DFT results

TlSe-type GaInTe₂ (-2% equibiaxial strain in (100)) was studied in r²SCAN, where its strain-induced change in total energy equals 4.441 meV/atom and its direction-averaged in-plane stress σip (positive for tension) equals -1.141 GPa. Zr7N8 in Cmcm was studied in r²SCAN, where its computed band gap Eg equals 0.00 eV. Within r²SCAN, In₃Ru in P4₂/mnm is found to have an averaged Ru self-IFC of 216 N/m and an averaged In self-IFC of 108 N/m. PtPd₃W₂ in Pmm2 was studied in r²SCAN, where its computed Eg (with SOC) equals 0.00 eV.